DFT results

compound	symmetry	system	method	upper cut-off frequency enclosing 50% of the integrated spectral thermal conductivity κ(ω) [cm^-1]	upper cut-off frequency enclosing 90% of the integrated spectral thermal conductivity κ(ω) [cm^-1]
Mg(HSeO3)2	P21/c	for T = 300 K	r2SCAN	52	191
Ba3Zr2O7	I4/mmm	for T = 300 K	r2SCAN	82	296
hollandite-type MnO2	-	for T = 300 K	r²SCAN+U	102	259
Hf5Si4	P41212	for T = 600 K	r2SCAN	52	78
NiPtGeO6	P-31c	for T = 600 K	r²SCAN+U	71	144
CmTeCl	P4/nmm	for T = 300 K	r²SCAN+rVV10	58	196
CuIrF6	P-1	for T = 300 K	r2SCAN	59	170
LiMnAs	P4/nmm	for T = 300 K	r2SCAN	60	176
SrGaAlS4	P4/nbm	for T = 300 K	r2SCAN	65	193
BaErCuSe3	Cmcm	for T = 300 K	r²SCAN+rVV10	42	99
BaMnO2Br	Cmcm	for T = 600 K	r²SCAN+U	85	357
Li2SrSiO4	P3121	for T = 600 K	r2SCAN	66	220
Sr3Mn2O6	R-3c	for T = 300 K	r²SCAN+U	68	201
K3GeO3(NH2)	P-1	at 300 K	r2SCAN	46	137
InS	R-3m	at 600 K	r²SCAN+rVV10	50	95
AgAlSiTe4	I-4	at 300 K	r²SCAN+rVV10	27	62